DFT results

PET-MAD-S 1.6 (machine-learned potential) predicts that Ti2V2Cu3 (P3m1, trigonal) has a volume of the conventional unit cell (7 atoms) of 93.58 Å³.
r2SCAN meta-GGA predicts that Yb2Y2Sb3 (I213, cubic) has a unit cell volume (28 atoms) of 794.1 Å³.
MEAM (force field) gives CoPt3 (P4/mmm) a unit cell volume of 57.11 Å³ and a number of formula units Z of 1.
r2SCAN+U predicts that Ac2CoTiO6 (C2/m, monoclinic) has a conventional cell volume (20 atoms) of 256.8 Å³.
AM05 gives aluminum nitride (AlN) (F-43m, cubic) a volume of the unit cell (8 atoms) of 84.28 Å³ and a volume per atom of 10.54 Å³.
r2SCAN meta-GGA gives TiV3Mn8 (P-4m2, tetragonal) a unit cell volume (Z = 1) of 141.2 Å³.
r2SCAN meta-GGA gives gallium(III) oxide (Ga2O3) (Im-3m, cubic) a volume of the unit cell of 545.0 Å³ and a number of atoms in the cell of 50.
r2SCAN+rVV10 predicts that Ti2OsTe4 (Cm) has a conventional cell volume of 329.0 Å³ and a number of atoms in the cell of 14.
r2SCAN meta-GGA predicts that Sr2ZnO3 (Immm) has a volume of the conventional unit cell (Z = 2) of 180.1 Å³.
PET-MAD-S 1.6 (machine-learned potential) gives ordered Ta0.25Nb0.75As0.5Sb0.5 (Cm, monoclinic) a unit cell volume (16 atoms) of 310.1 Å³ and a volume per atom of 19.38 Å³.
r2SCAN meta-GGA predicts that Hf2SnSiO8 (Imm2, orthorhombic) has a conventional cell volume of 532.9 Å³, a number of formula units Z of 4 and a volume per atom of 11.10 Å³.
DFT (PBE) predicts that HfTi2TaN4 (P3m1, trigonal) has a cell volume of 167.5 Å³ and a number of atoms in the cell of 16.